Calculated properties

At the DFT-r2SCAN level, Be₂Si₂As₃P (space group C2, monoclinic) (at 600 K) shows an a-axis phonon thermal conductivity κ_ph of 38 W/(m·K), a lattice thermal conductivity along [010] of 37 W/(m·K) and a c-axis lattice thermal conductivity of 36 W/(m·K).

According to DFT-r2SCAN, Al₄BaS₇ (space group Pmn2₁, orthorhombic) (at 600 K) has a κ_lat of 0.75 W/(m·K), an isotopically pure κ_ph of 0.75 W/(m·K), a phonon thermal conductivity κ_ph in grains of size 100 nm of 0.73 W/(m·K), a thermal diffusivity of the lattice of 0.43 mm²/s, a constant-volume heat capacity of 1.72 MJ/(m³ K) and a specific-heat-weighted anharmonic phonon linewidth in percent of frequency of 6.1.

At the DFT-r2SCAN level, RuBi₂O₆ (space group P4₂/mnm, tetragonal) (at 300 K) (remark: metallic, and in good metals electrons carry most of the heat; the lattice part leaves out scattering by electrons, so may be too high) shows a κ_lat of 3.2 W/(m·K), an isotopically pure κ_ph of 3.2 W/(m·K), a phonon thermal conductivity κ_ph in grains of size 100 nm of 2.7 W/(m·K), a thermal diffusivity of the lattice of 1.3 mm²/s, a constant-volume heat capacity of 2.51 MJ/(m³ K) and a specific-heat-weighted anharmonic phonon linewidth in percent of frequency of 4.0.

At the r²SCAN+rVV10 level, AlInAg₂Te₄ (space group I-4, tetragonal) (at 300 K) shows an a-axis phonon thermal conductivity κ_ph of 1.5 W/(m·K), a lattice thermal conductivity along [010] of 1.5 W/(m·K) and a c-axis lattice thermal conductivity of 1.4 W/(m·K).

According to DFT-r2SCAN, RuSrO₃ (space group Pnma, orthorhombic) (at 600 K) has an a-axis phonon thermal conductivity κ_ph of 2.6 W/(m·K), a lattice thermal conductivity along [010] of 2.4 W/(m·K) and a c-axis lattice thermal conductivity of 2.3 W/(m·K).

At the DFT-r2SCAN level, HoPS (space group Pnma, orthorhombic) (at 600 K) shows an a-axis phonon thermal conductivity κ_ph of 3.5 W/(m·K), a lattice thermal conductivity along [010] of 4.2 W/(m·K) and a c-axis lattice thermal conductivity of 1.6 W/(m·K).

At the r²SCAN+U level, CrAlF₆ (space group R-3, rhombohedral) (at 600 K) shows an a-axis phonon thermal conductivity κ_ph of 6.4 W/(m·K), a lattice thermal conductivity along [010] of 6.4 W/(m·K) and a c-axis lattice thermal conductivity of 9.5 W/(m·K).

At the DFT-r2SCAN level, GaSrGeH (space group P3m1, trigonal) (at 600 K) shows a κ_lat of 4.0 W/(m·K), an isotopically pure κ_ph of 4.0 W/(m·K), a phonon thermal conductivity κ_ph in grains of size 100 nm of 3.3 W/(m·K), a thermal diffusivity of the lattice of 2.0 mm²/s and a constant-volume heat capacity of 1.95 MJ/(m³ K).

According to r²SCAN+U, Cr₂MnO₄ (space group Fd-3m, cubic) (at 600 K) has a κ_lat of 16 W/(m·K), an isotopically pure κ_ph of 16 W/(m·K), a phonon thermal conductivity κ_ph in grains of size 100 nm of 9.5 W/(m·K), a thermal diffusivity of the lattice of 4.4 mm²/s, a constant-volume heat capacity of 3.53 MJ/(m³ K) and a specific-heat-weighted anharmonic phonon linewidth in percent of frequency of 1.2.

According to DFT-r2SCAN, In₂ScBiO₆ (space group R3, rhombohedral) (at 300 K) has an a-axis phonon thermal conductivity κ_ph of 4.4 W/(m·K), a lattice thermal conductivity along [010] of 4.4 W/(m·K) and a c-axis lattice thermal conductivity of 4.1 W/(m·K).

According to DFT-r2SCAN, TiMgLa₂O₆ (space group P2₁/c, monoclinic) (at 600 K) has a κ_lat of 2.4 W/(m·K), an isotopically pure κ_ph of 2.4 W/(m·K), a phonon thermal conductivity κ_ph in grains of size 100 nm of 2.0 W/(m·K), a thermal diffusivity of the lattice of 0.77 mm²/s, a constant-volume heat capacity of 3.18 MJ/(m³ K) and a specific-heat-weighted anharmonic phonon linewidth in percent of frequency of 6.5.

According to r²SCAN+U, Mn2Al4Si5O18 (space group Cccm) (at 600 K) has a κ_lat of 3.0 W/(m·K), an isotopically pure κ_ph of 3.0 W/(m·K), a phonon thermal conductivity κ_ph in grains of size 100 nm of 2.5 W/(m·K), a thermal diffusivity of the lattice of 1.2 mm²/s, a constant-volume heat capacity of 2.57 MJ/(m³ K) and a specific-heat-weighted anharmonic phonon linewidth in percent of frequency of 3.5.

At the DFT-r2SCAN level, Cu3SbSe4 (space group P-43m) (at 300 K) (remark: metallic, and in good metals electrons carry most of the heat; the lattice part leaves out scattering by electrons, so may be too high) shows a κ_lat of 5.0 W/(m·K), an isotopically pure κ_ph of 5.0 W/(m·K), a phonon thermal conductivity κ_ph in grains of size 100 nm of 2.8 W/(m·K), a thermal diffusivity of the lattice of 2.8 mm²/s, a constant-volume heat capacity of 1.76 MJ/(m³ K) and a specific-heat-weighted anharmonic phonon linewidth in percent of frequency of 3.3. When Cu3SbSe4 (phase not stated) is measured, the thermal conductivity is 3.11 W/(m K) (300 K, total thermal conductivity).

At the r²SCAN+U level, Mg6NiO8 (space group Fm-3m) (at 300 K) shows a κ_lat of 20 W/(m·K), an isotopically pure κ_ph of 21 W/(m·K), a phonon thermal conductivity κ_ph in grains of size 100 nm of 12 W/(m·K), a thermal diffusivity of the lattice of 6.6 mm²/s, a constant-volume heat capacity of 3.09 MJ/(m³ K) and a specific-heat-weighted anharmonic phonon linewidth in percent of frequency of 0.71.

According to r²SCAN+rVV10, Ge₈Te₇Se (space group R3m, rhombohedral) (at 300 K) has an a-axis phonon thermal conductivity κ_ph of 2.8 W/(m·K), a lattice thermal conductivity along [010] of 2.8 W/(m·K) and a c-axis lattice thermal conductivity of 1.7 W/(m·K).

At the r²SCAN+rVV10 level, Fr2Ag2ZrSe4 (space group C222) (at 300 K) shows a κ_lat of 0.70 W/(m·K), an isotopically pure κ_ph of 0.70 W/(m·K), a phonon thermal conductivity κ_ph in grains of size 100 nm of 0.56 W/(m·K), a thermal diffusivity of the lattice of 0.56 mm²/s, a constant-volume heat capacity of 1.25 MJ/(m³ K) and a specific-heat-weighted anharmonic phonon linewidth in percent of frequency of 3.6.

According to DFT-r2SCAN, HfLa₂O₅ (space group Cmcm, orthorhombic) (at 600 K) has a κ_lat of 2.9 W/(m·K), an isotopically pure κ_ph of 2.9 W/(m·K), a phonon thermal conductivity κ_ph in grains of size 100 nm of 2.4 W/(m·K), a thermal diffusivity of the lattice of 1.3 mm²/s, a constant-volume heat capacity of 2.24 MJ/(m³ K) and a specific-heat-weighted anharmonic phonon linewidth in percent of frequency of 5.6.

At the r²SCAN+rVV10 level, SnZn₂Te₄ (space group P-42m, tetragonal) (at 300 K) shows an a-axis phonon thermal conductivity κ_ph of 4.6 W/(m·K), a lattice thermal conductivity along [010] of 4.6 W/(m·K) and a c-axis lattice thermal conductivity of 5.3 W/(m·K).

According to DFT-r2SCAN, Sn₂Cr₃Se₈ (space group C2/m, monoclinic) (at 300 K) (remark: metallic, and in good metals electrons carry most of the heat; the lattice part leaves out scattering by electrons, so may be too high) has a κ_lat of 2.2 W/(m·K), an isotopically pure κ_ph of 2.2 W/(m·K), a phonon thermal conductivity κ_ph in grains of size 100 nm of 1.5 W/(m·K), a thermal diffusivity of the lattice of 1.3 mm²/s, a constant-volume heat capacity of 1.66 MJ/(m³ K) and a specific-heat-weighted anharmonic phonon linewidth in percent of frequency of 2.0.

At the DFT-r2SCAN level, MoCa₂O₅ (space group C2, monoclinic) (at 600 K) shows an a-axis phonon thermal conductivity κ_ph of 3.0 W/(m·K), a lattice thermal conductivity along [010] of 2.2 W/(m·K) and a c-axis lattice thermal conductivity of 3.3 W/(m·K).